With r²SCAN + spin-orbit coupling, we obtain for mobile holes (h⁺) in BaSr3Si2 (Pmc21) (remark: The undoped crystal's own electrons and holes change the coefficient by 10 μV/K or more up to 10¹⁹ per cm³ at 600 K and up to 10²⁰ at 900 K, and the second set's often at heavier doping and lower temperature too. Those values, of which some even have their sign reversed, hang on the gap, and on giving electrons and holes the same relaxation time. r2SCAN usually makes a gap too narrow. HSE06 gives these bands a gap of 0.56 eV) a S (600 K, doping 1e+18 cm⁻³) of 116 uV/K, a S (600 K, doping 1e+19 cm⁻³) of 318 uV/K, a S (600 K, doping 1e+20 cm⁻³) of 158 uV/K and a S (600 K, doping 1e+21 cm⁻³) of 73 uV/K. With r²SCAN + spin-orbit coupling, we obtain for mobile holes (h⁺) in Ba5Sb3F (I4/mcm) (remark: The undoped crystal's own electrons and holes change the coefficient by 10 μV/K or more up to 10¹⁸ per cm³ at 900 K, and the second set's often at heavier doping and lower temperature too. Those values hang on the gap, and on giving electrons and holes the same relaxation time. r2SCAN usually makes a gap too narrow. HSE06 gives these bands a gap of 0.95 eV) a S (600 K, doping 1e+18 cm⁻³) of 521 uV/K, a S (600 K, doping 1e+19 cm⁻³) of 328 uV/K, a S (600 K, doping 1e+20 cm⁻³) of 157 uV/K and a S (600 K, doping 1e+21 cm⁻³) of 38 uV/K.